Simulation summary

We ran r²SCAN+U on manganolangbeinite (K2Mn2(SO4)3) and found that its Curie–Weiss temperature is -19 K.
We ran r²SCAN+rVV10 on rhombohedral CsGdS2 [R-3m] and found that its Curie–Weiss temperature is -12 K.